Calculated properties

Calculations on TiLi$_2$ (space group P6/mmm) with PBEsol+DMFT yield a γ$_{el}$ of 9.642 mJ/(mol K²).

Calculations on LaSc$_3$Al$_8$ (space group P3m1) with r2SCAN meta-GGA yield an energy above the ground-state hull of 46 meV/atom, a cohesive energy of 4.22 eV per atom, a N(E$_F$) of 0.56 per eV per atom, a bare Sommerfeld coefficient of 15.8 mJ/(mol K²) and a density ρ of 3.53 g cm⁻³.

With r2SCAN meta-GGA, we obtain for Sr3Ta2O8 (space group C2/c) a vibrational entropy S$_{vib}$ at T = 50 K of 22 J/(mol K), a vibrational entropy S$_{vib}$ at T = 100 K of 78 J/(mol K), a vibrational entropy S$_{vib}$ at T = 200 K of 191 J/(mol K), a vibrational entropy S$_{vib}$ at T = 298 K of 285 J/(mol K), a vibrational entropy S$_{vib}$ at T = 600 K of 482 J/(mol K) and a vibrational entropy S$_{vib}$ at T = 1000 K of 641 J/(mol K).

Calculations on MnPd$_7$Au$_4$ (space group P-1) with r2SCAN meta-GGA yield an energy above the ground-state hull of 6 meV/atom, a cohesive energy of 4.00 eV per atom, a N(E$_F$) of 0.48 per eV per atom, a bare Sommerfeld coefficient of 13.4 mJ/(mol K²), a density ρ of 13.93 g cm⁻³ and a SOC-corrected formation energy of -0.204 eV per atom.

In the lab, AlF3 (R-3c) shows a heat capacity of 17.96 cal/(mol K) (298 K). With r2SCAN, quasi-harmonic to first order, at constant pressure, with the electrons' part, if any, we obtain for β-AlF$_3$ a heat capacity at constant pressure at 300 K (r2SCAN) of 74.8 J/(mol K).

Calculations on Sr$_5$Zn$_2$Ga$_5$ (space group C2/m) with r2SCAN meta-GGA yield an energy above the ground-state hull of 112 meV/atom, a cohesive energy of 2.53 eV per atom, a N(E$_F$) of 0.62 per eV per atom, a bare Sommerfeld coefficient of 17.4 mJ/(mol K²) and a density ρ of 4.50 g cm⁻³.

Calculations on IrMoO$_5$ (space group Amm2) (pressure: 4 GPa) with PBEsol+DMFT yield a γ$_{el}$ of 4.403 mJ/(mol K²).

With r2SCAN+rVV10, harmonic, we obtain for MgBeTe$_2$ (space group I-42d) a ratio of the frequencies just above and just below the lowest phonon gap in r2SCAN (1 for a gapless spectrum) of 1.62, a vibrational zero-point energy at the r²SCAN level of 39.8 meV/atom and a harmonic vibrational entropy at 298 K from r2SCAN of 128.8 J/(mol K).